First-principles data

When O3-NaFeO<sub>2</sub> is calculated with r²SCAN+U, the magnetic moment is 0.00 μB/formula unit.